Formula; Space group; Method; Remark; Pugh's ratio B/G; Compressional wave velocity [km/s]; Shear-wave speed c_s [km/s]; Average sound speed v_avg [km/s]; Debye temperature θ_D [K]; Minimum lattice thermal conductivity [W m⁻¹ K⁻¹]
SrNi2Ge; Pmmn; r²SCAN; metallic, and in good metals electrons carry most of the heat; 2.35; 4.33; 2.26; 2.53; 282; 0.69
CaAgAl4; Cmcm, #63; r²SCAN; metallic, and in good metals electrons carry most of the heat; 1.57; 6.04; 3.55; 3.93; 436; 1.0
Sc4TeS2; Cmcm, #63; r²SCAN; metallic, and in good metals electrons carry most of the heat; 2.53; 5.59; 2.84; 3.19; 347; 0.84
Sc2Te3 (scandium sesquitelluride); R-3m, #166; r2SCAN+rVV10; -; 1.54; 3.28; 1.94; 2.15; 206; 0.41
Rh4Pt5; I4/mmm, #139; r²SCAN; metallic, and in good metals electrons carry most of the heat; 2.39; 4.67; 2.42; 2.71; 329; 0.88
Mg8Pt2In; C2/m, #12; r²SCAN; metallic, and in good metals electrons carry most of the heat; 3.32; 3.77; 1.75; 1.97; 212; 0.53
LaIrSn2; Immm; r²SCAN; metallic, and in good metals electrons carry most of the heat; 2.51; 3.99; 2.04; 2.28; 234; 0.53
Sc4NiAu2Zn; R-3m, #166; r²SCAN; metallic, and in good metals electrons carry most of the heat; 2.57; 4.53; 2.29; 2.57; 290; 0.73